Computed values

- hexagonal CaHg2O2 in P63/mmc: r²SCAN unit cell volume (10 atoms) 195.9 Å³
- rhombohedral Ge3S2Sn2Te3 in R3m: PBEsol unit-cell volume (hexagonal axes) 751.7 Å³, number of atoms in the cell 30
- SO2 in P212121: r²SCAN+D3(BJ)-ATM conventional cell volume (Z = 4) 208.3 Å³
- monoclinic Ga3O6Sc in Cm: MACE-MPA-0 (machine-learned potential) conventional cell volume 218.8 Å³, number of formula units Z 2, volume per atom 10.94 Å³
- wurtzite SiGe in P63mc: GFN1-xTB (tight binding) unit cell volume (4 atoms) 92.64 Å³, volume per atom 23.16 Å³
- BaZrF6 in R-3: r²SCAN unit cell volume (hexagonal axes) 357.1 Å³, number of atoms in the cell 24
- trigonal IrLiO2 in P-3m1: LDA unit cell volume 39.85 Å³, number of formula units Z 1
- cubic AgLi3 in Fm-3m: PBE unit cell volume 269.6 Å³, number of atoms in the cell 16, volume per atom 16.85 Å³